Simulation summary

compound  functional  remark  low-frequency dielectric constant
glassy Si0.8B0.2OxNy (N/(N+O) = 0.72)  r2SCAN  a learned potential made the glass  6.903
glassy La2O3-ZrO2-Y2O3 (38.7 mol% ZrO2 and 18.5 mol% Y2O3, balance La2O3)  r2SCAN  a learned potential made the glass  26.5
glassy Se84As11Ge5  r2SCAN  a learned potential made the glass  9.946
amorphous Si53Ba38Y9 oxide  r2SCAN  a learned potential made the glass  10.503
glassy SiO2-ZnO (32 mol% ZnO, balance SiO2)  r2SCAN  a learned potential made the glass  5.621
glassy Se40Te36Ge24  r2SCAN  a learned potential made the glass  13.106